Simulation summary

r2SCAN gives ZnAgF4 in P21/c, monoclinic an average Bader volume of Ag of 15.4 Å^3, an average Bader volume of Zn of 8.6 Å^3 and an average Bader volume of F of 13.3 Å^3. r2SCAN and r2SCAN+rVV10 gives MgAgLaTe3 in P21/m, monoclinic an electronic contribution to the dielectric constant of 9.60, an ionic contribution to the dielectric constant of 9.91, a refractive index of 3.10, a birefringence magnitude of 0.160, a below-gap reflectance of 0.262 and an α_e of 30.5 Å³ per formula unit.